CaLaAl2Si2 [P-3m1, no. 164] | r²SCAN | average interband contribution to Im(ε) in the 800–2500 nm range: 22
YPtAl5 [P4/mmm] | r²SCAN | average interband contribution to Im(ε) in the 800–2500 nm range: 19